Simulation summary

| Formula | Symmetry | Method | Result |
|---|---|---|---|
| MgK₆O₄ | P6₃mc, #186 | r2SCAN | V_zz(Mg) -0.23 ×10²¹ V/m²; (V_xx − V_yy)/V_zz at the Mg site 0.00; magnitude of C_Q(Mg) 1.09 MHz; position of the highest-frequency peak in the magnesium NQR spectrum 0.328 MHz |
| HgCuTlCl₅ | C2/c, #15 | r²SCAN+U+rVV10 | V_zz(Tl) 6.78 ×10²¹ V/m²; (V_xx − V_yy)/V_zz at the Tl site 0.25; V_zz(Cu) -17.2 ×10²¹ V/m²; (V_xx − V_yy)/V_zz at the Cu site 0.01; magnitude of C_Q(Cu) 91.5 MHz; position of the highest-frequency peak in the copper NQR spectrum 45.7 MHz |
| Au₄Pd₇Mg | P1̄, #2 | r2SCAN | V_zz(Mg) 0.25 ×10²¹ V/m²; (V_xx − V_yy)/V_zz at the Mg site 0.59; magnitude of C_Q(Mg) 1.20 MHz; position of the highest-frequency peak in the magnesium NQR spectrum 0.341 MHz |
| Ga₄InZn₃Sr₂ | P4̄m2, #115 | r2SCAN | V_zz(Sr) 2.59 ×10²¹ V/m²; (V_xx − V_yy)/V_zz at the Sr site 0.33; magnitude of C_Q(Sr) 19.1 MHz; position of the highest-frequency peak in the strontium NQR spectrum 3.15 MHz; V_zz(In) -6.94 ×10²¹ V/m²; (V_xx − V_yy)/V_zz at the In site 0.00 |
| Zr₂MgC | R3̄m, #166 | r2SCAN | V_zz(Mg) -1.84 ×10²¹ V/m²; (V_xx − V_yy)/V_zz at the Mg site 0.00; magnitude of C_Q(Mg) 8.86 MHz; position of the highest-frequency peak in the magnesium NQR spectrum 2.66 MHz; V_zz(Zr) 6.66 ×10²¹ V/m²; (V_xx − V_yy)/V_zz at the Zr site 0.00 |
| Sn₂Y₄N | I4/mmm, #139 | r2SCAN | V_zz(Sn) -5.00 ×10²¹ V/m²; (V_xx − V_yy)/V_zz at the Sn site 0.00; V_zz(N) 3.45 ×10²¹ V/m²; (V_xx − V_yy)/V_zz at the N site 0.00; magnitude of C_Q(N) 1.70 MHz; position of the highest-frequency peak in the nitrogen NQR spectrum 1.28 MHz |
| Cd₂Ge₇O₁₆ | P4̄b2, #117 | r2SCAN | V_zz(Cd) -9.87 ×10²¹ V/m²; (V_xx − V_yy)/V_zz at the Cd site 0.30 |
| LaScZn3 | Cmcm | r2SCAN | V_zz(La) 13.0 ×10²¹ V/m²; (V_xx − V_yy)/V_zz at the La site 0.06; magnitude of C_Q(La) 64.6 MHz; position of the highest-frequency peak in the lanthanum NQR spectrum 13.8 MHz; V_zz(Sc) 1.21 ×10²¹ V/m²; (V_xx − V_yy)/V_zz at the Sc site 0.42 |